monoclinic V2CrKO7 [P2/c], temperature: 300 K by r2SCAN+U → lattice thermal conductivity 4.0 W/(m K), isotopically pure lattice thermal conductivity 4.0 W/(m K), lattice thermal conductivity in 100 nm grains 3.2 W/(m K), lattice thermal diffusivity 1.6 mm²/s, isochoric heat capacity 2.52 MJ/(m³ K), heat capacity weighted anharmonic linewidth percent of frequency 1.8
tetragonal Cu2BiNaF8 [I422], temperature: 300 K by r2SCAN → lattice thermal conductivity (a) 1.4 W/(m K), lattice thermal conductivity (b) 1.4 W/(m K), lattice thermal conductivity (c) 1.4 W/(m K)
calcium-ferrite-type Ga2CaO4 [Pnma], temperature: 300 K by r2SCAN → lattice thermal conductivity (a) 6.7 W/(m K), lattice thermal conductivity (b) 11 W/(m K), lattice thermal conductivity (c) 6.2 W/(m K)
orthorhombic AuNa2KO2 [Pnnm], temperature: 300 K by r2SCAN → lattice thermal conductivity 2.3 W/(m K), isotopically pure lattice thermal conductivity 2.3 W/(m K), lattice thermal conductivity in 100 nm grains 1.8 W/(m K), lattice thermal diffusivity 1.1 mm²/s, isochoric heat capacity 2.05 MJ/(m³ K), heat capacity weighted anharmonic linewidth percent of frequency 3.3
orthorhombic KGaSe2O6 [Pnma], temperature: 600 K by r2SCAN → lattice thermal conductivity 1.3 W/(m K), isotopically pure lattice thermal conductivity 1.3 W/(m K), lattice thermal conductivity in 100 nm grains 1.2 W/(m K), lattice thermal diffusivity 0.48 mm²/s, isochoric heat capacity 2.60 MJ/(m³ K), heat capacity weighted anharmonic linewidth percent of frequency 8.0
orthorhombic ZrScAgSe4 [Imma], temperature: 300 K by r2SCAN+rVV10 → lattice thermal conductivity 1.9 W/(m K), isotopically pure lattice thermal conductivity 1.9 W/(m K), lattice thermal conductivity in 100 nm grains 1.3 W/(m K), lattice thermal diffusivity 1.2 mm²/s, isochoric heat capacity 1.58 MJ/(m³ K), heat capacity weighted anharmonic linewidth percent of frequency 3.1
SrSi(BO3)2 [R-3], at 300 K by r2SCAN → lattice thermal conductivity 11 W/(m K), isotopically pure lattice thermal conductivity 12 W/(m K), lattice thermal conductivity in 100 nm grains 7.6 W/(m K), lattice thermal diffusivity 4.8 mm²/s, isochoric heat capacity 2.39 MJ/(m³ K), heat capacity weighted anharmonic linewidth percent of frequency 1.3
rhombohedral Cr2AlInO6 [R3], temperature: 600 K by r2SCAN+U → lattice thermal conductivity 6.9 W/(m K), isotopically pure lattice thermal conductivity 6.9 W/(m K), lattice thermal conductivity in 100 nm grains 4.5 W/(m K), lattice thermal diffusivity 1.8 mm²/s, isochoric heat capacity 3.73 MJ/(m³ K), heat capacity weighted anharmonic linewidth percent of frequency 2.1
La2OS2 [P21/c], at 300 K by r2SCAN → lattice thermal conductivity 3.3 W/(m K), isotopically pure lattice thermal conductivity 3.3 W/(m K), lattice thermal conductivity in 100 nm grains 2.2 W/(m K), lattice thermal diffusivity 2.0 mm²/s, isochoric heat capacity 1.66 MJ/(m³ K), heat capacity weighted anharmonic linewidth percent of frequency 2.0
BeGeN2 [Pna21], at 300 K by r2SCAN → lattice thermal conductivity (a) 65 W/(m K), lattice thermal conductivity (b) 69 W/(m K), lattice thermal conductivity (c) 68 W/(m K)
tetragonal Zn3MgS4 [I-42m], temperature: 300 K by r2SCAN → lattice thermal conductivity 19 W/(m K), isotopically pure lattice thermal conductivity 20 W/(m K), lattice thermal conductivity in 100 nm grains 6.2 W/(m K), lattice thermal diffusivity 10 mm²/s, isochoric heat capacity 1.83 MJ/(m³ K), heat capacity weighted anharmonic linewidth percent of frequency 1.4
monoclinic Sn4TeS3 [Pm], temperature: 300 K by r2SCAN+rVV10 → lattice thermal conductivity 1.2 W/(m K), isotopically pure lattice thermal conductivity 1.3 W/(m K), lattice thermal conductivity in 100 nm grains 1.0 W/(m K), lattice thermal diffusivity 0.84 mm²/s, isochoric heat capacity 1.48 MJ/(m³ K), heat capacity weighted anharmonic linewidth percent of frequency 2.8